{"formula": "orthorhombic Fe6B2Si", "sg": "Immm", "case": "Mn(Fe) defect (10-fold site), site fraction 1/24", "xc": "DFT-r2SCAN", "electronic density of states near the Fermi level (within about 0.4 eV) [states/eV per atom]": 0.583, "spin polarization around the Fermi energy [%]": -33.60, "net spin magnetisation per cell [Bohr magnetons]": 54.49, "max. atomic spin moment ms [Bohr magnetons]": 2.953}
{"formula": "cubic V3Si", "xc": "r2SCAN+SOC", "electronic density of states near the Fermi level (within about 0.4 eV) [states/eV per atom]": 1.183}
{"formula": "rhombohedral Sc4Pd2Al", "sg": "R-3m", "xc": "DFT-HSE06", "electronic density of states near the Fermi level (within about 0.4 eV) [states/eV per atom]": 0.516}
{"formula": "tetragonal ZrPdIn2", "sg": "P4/mmm", "case": "Sn(In) defect, site fraction 1/16", "xc": "DFT-r2SCAN", "electronic density of states near the Fermi level (within about 0.4 eV) [states/eV per atom]": 0.401}
{"formula": "rhombohedral YZr3Al8", "sg": "R3m", "xc": "DFT-r2SCAN", "electronic density of states near the Fermi level (within about 0.4 eV) [states/eV per atom]": 0.368}
{"formula": "rhombohedral Y3Zn2Al7", "sg": "R-3m", "case": "neutral V(Y) defect (20-fold site), 48-atom host supercell", "xc": "HSE12s", "electronic density of states near the Fermi level (within about 0.4 eV) [states/eV per atom]": 0.266}
{"formula": "monoclinic Si2C", "sg": "Cm", "case": "N(C) defect (site 3 of 4), N doping level: 25%", "xc": "DFT-PBEsol", "electronic density of states near the Fermi level (within about 0.4 eV) [states/eV per atom]": 0.204}
{"formula": "hexagonal GaTe", "sg": "P63/mmc", "xc": "rVV10", "electronic density of states near the Fermi level (within about 0.4 eV) [states/eV per atom]": 0.043}
{"formula": "VW3O8", "sg": "Pmmn", "xc": "DFT-PBEsol", "electronic density of states near the Fermi level (within about 0.4 eV) [states/eV per atom]": 0.354}
{"formula": "Co2PtNiAl4", "sg": "R-3m", "case": "neutral Co-on-Ni antisite, 32-atom cell", "xc": "DFT-r2SCAN", "electronic density of states near the Fermi level (within about 0.4 eV) [states/eV per atom]": 0.246, "spin polarization around the Fermi energy [%]": 32.27, "net spin magnetisation per cell [Bohr magnetons]": 9.408, "max. atomic spin moment ms [Bohr magnetons]": 1.199}
{"formula": "trigonal TiMo3S4Te4", "sg": "P3m1", "case": "[11-20] axis strained uniaxially by +1%", "xc": "HSE06+D3(BJ)", "electronic density of states near the Fermi level (within about 0.4 eV) [states/eV per atom]": 0.183, "ΔE vs. the undeformed cell [meV/atom]": 0.752, "stress along the uniaxial loading direction (positive for tension) [GPa]": 1.410}
{"formula": "trigonal TaNb2MoCo8", "sg": "P3m1", "xc": "AM05", "electronic density of states near the Fermi level (within about 0.4 eV) [states/eV per atom]": 1.558, "spin polarization around the Fermi energy [%]": -12.13, "max. atomic spin moment ms [Bohr magnetons]": 1.121}
{"formula": "cubic MnRhNiGa", "sg": "F-43m", "xc": "DFT-r2SCAN", "electronic density of states near the Fermi level (within about 0.4 eV) [states/eV per atom]": 0.329, "spin polarization around the Fermi energy [%]": 10.61, "max. atomic spin moment ms [Bohr magnetons]": 3.858}
{"formula": "monoclinic ordered NbAs0.5P0.5", "sg": "Cm", "case": "uniaxial strain ∥ [001]: +3%, transverse dimensions constant", "xc": "DFT-r2SCAN", "electronic density of states near the Fermi level (within about 0.4 eV) [states/eV per atom]": 0.265, "ΔE vs. the undeformed cell [meV/atom]": 13.68, "stress along the uniaxial loading direction (positive for tension) [GPa]": 8.706}
{"formula": "trigonal TaW3SSe7", "sg": "P3m1", "xc": "HSE06+D3(BJ)", "electronic density of states near the Fermi level (within about 0.4 eV) [states/eV per atom]": 0.143}
{"formula": "orthorhombic Ba5ZnCd5", "sg": "Amm2", "case": "(001) plane strained biaxially by -1%", "xc": "r2SCAN+SOC", "electronic density of states near the Fermi level (within about 0.4 eV) [states/eV per atom]": 0.865}